Calculated properties

* Ca2CrO3 (calcium chromium oxide) (Immm): HSE06 hybrid DFT cell volume V 153.6 Å³, number of formula units Z 2
* AgF4OV (P21/c): optB88-vdW cell volume V (28 atoms) 370.7 Å³
* Sr2Co2O5 (Pmmm): r2SCAN meta-GGA cell volume V (9 atoms) 113.3 Å³, volume per atom 12.59 Å³
* IrSb (iridium antimonide) (P63/mmc): MACE-MPA-0 (machine-learned potential) cell volume V 79.09 Å³, number of atoms in the cell 4, volume per atom 19.77 Å³
* PtBi2 intermetallic (I4/mmm): DFT (PBEsol) cell volume V (Z = 2) 146.1 Å³
* VNbN2 (vanadium niobium nitride) (Pmm2): TM cell volume V 38.93 Å³, number of formula units Z 1, volume per atom 9.733 Å³
* 1T-Se2V: rVV10 cell volume V 62.37 Å³, number of atoms in the cell 3
* marcasite-type P2Ru (Pnnm): DFT (PBEsol) cell volume V (6 atoms) 85.69 Å³